DFT results

| Compound | Symmetry | Functional | Result |
|---|---|---|---|
| zinc-blende GaP | F-43m, No. 216 | GGA-PBE | unit-cell volume (Z = 4) 170.4 Å³ |
| YbMnF6 | P-1 | r²SCAN+U | unit-cell volume (Z = 1) 120.6 Å³ |
| ZrTiVN3 | P3m1 | revTPSS | unit-cell volume 60.35 Å³; number of atoms in the cell 6 |
| zinc-blende CdSe | - | GGA-PBEsol | unit-cell volume (Z = 4) 225.9 Å³ |
| trigonal HgZnSSe | P3m1, No. 156 | Stillinger-Weber (force field) | unit-cell volume (8 atoms) 191.8 Å³; volume per atom 23.98 Å³ |
| Sc8CuSe3 | Pm | r²SCAN | unit-cell volume 741.6 Å³; number of atoms in the cell 36 |
| GaTi15O32 | Pm | r²SCAN+U | unit-cell volume (Z = 1) 551.0 Å³ |
| Bi2Th3O8I2 | I4/mmm | r²SCAN+rVV10 | unit-cell volume (30 atoms) 556.2 Å³; volume per atom 18.54 Å³ |
| hexagonal Pd2Cd | P6_3/mmc, No. 194 | GGA-PBEsol | unit-cell volume 96.29 Å³; number of formula units Z 2 |
| orthorhombic Th2UTe6 | Immm, No. 71 | GGA-PBE | unit-cell volume 586.6 Å³; number of atoms in the cell 18 |
| orthorhombic CuIr3 | Cmmm, No. 65 | r²SCAN | unit-cell volume (Z = 2) 110.6 Å³; volume per atom 13.82 Å³ |
| tetragonal La2Co2GaSi | P4mm, No. 99 | r²SCAN | unit-cell volume 124.6 Å³; number of atoms in the cell 6 |